First-principles data

Crystal & Method & Valence band offset E$_{v}$(GaAs) − E$_{v}$(CuInSe$_{2}$) [eV] \\
\hline
copper indium diselenide (110) [I-42d] covered by gallium arsenide (110) [F-43m] & r²SCAN+rVV10 with dielectric-dependent hybrid r²SCAN band edges & 0.16 \\